Computed values

Calculations on Bi3FeMo2O12 (bismuth iron molybdate) in C2/c with PBE+U (remark: in its own antiferromagnetic order) yield a total magnetic moment per formula unit of 0.00 μB.
Calculations on Zr4Mo in I4/m with PBEsol yield a total magnetic moment per formula unit of 0.00 μB.